First-principles data

## BaMgF4 (space group Cmc21)
r2SCAN meta-GGA results
electron Fröhlich coupling constant: 5.05
electron-polaron binding energy E_b: 212 meV
e⁻ polaron eff. mass: 2.2 m_0
averaged LO-phonon energy E_LO: 39 meV

## Ruddlesden-Popper Rb₃Cd₂Cl₇
r²SCAN+rVV10 and r²SCAN results
electron Fröhlich coupling constant: 4.52
electron-polaron binding energy E_b: 95 meV
e⁻ polaron eff. mass: 1.7 m_0
averaged LO-phonon energy E_LO: 20 meV

## monoclinic Cu₂SiS₃
r2SCAN meta-GGA results
electron Fröhlich coupling constant: 0.215
electron-polaron binding energy E_b: 11 meV
e⁻ polaron eff. mass: 0.30 m_0
averaged LO-phonon energy E_LO: 49 meV

## ordered CdTe₀.₇₅S₀.₂₅ (space group Pmm2)
r²SCAN+rVV10 and r²SCAN results
electron Fröhlich coupling constant: 0.336
electron-polaron binding energy E_b: 8.2 meV
e⁻ polaron eff. mass: 0.11 m_0
dimensionless Fröhlich hole–phonon coupling constant: 0.755
averaged LO-phonon energy E_LO: 24 meV